Simulation summary

monoclinic CrMnCo4 [C2/m] by r2SCAN => avg. Bader charge (Cr) 0.62 e, avg. Bader charge (Mn) 0.38 e, avg. Bader charge (Co) -0.25 e
hexagonal DyAl3C3 [P63/mmc] by r2SCAN => avg. Bader charge (Dy) 1.74 e, avg. Bader charge (Al) 2.34 e, avg. Bader charge (C) -2.92 e
monoclinic Sr6PdP2N [P21/c] by r²SCAN+rVV10 => avg. Bader charge (Sr) 1.33 e, avg. Bader charge (Pd) -1.83 e, avg. Bader charge (P) -2.08 e, avg. Bader charge (N) -2.02 e
tetragonal Ce2NiN2 [I4/mmm] by r2SCAN => avg. Bader charge (Ce) 1.71 e, avg. Bader charge (Ni) -0.20 e, avg. Bader charge (N) -1.61 e
triclinic K2SrTh2Mo6O24 [P-1] by r2SCAN => avg. Bader charge (K) 0.88 e, avg. Bader charge (Sr) 1.71 e, avg. Bader charge (Th) 2.91 e, avg. Bader charge (Mo) 2.82 e, avg. Bader charge (O) -1.09 e
cubic ScRhPdBi [F-43m] by r2SCAN => avg. Bader charge (Sc) 1.59 e, avg. Bader charge (Rh) -0.98 e, avg. Bader charge (Pd) -0.70 e, avg. Bader charge (Bi) 0.08 e
monoclinic YSi [P21/m] by r2SCAN => avg. Bader charge (Y) 1.51 e, avg. Bader charge (Si) -1.51 e
tetragonal Ba3PbBr4F4 [P4mm] by r²SCAN+rVV10 => avg. Bader charge (Ba) 1.63 e, avg. Bader charge (Pb) 1.46 e, avg. Bader charge (Br) -0.75 e, avg. Bader charge (F) -0.84 e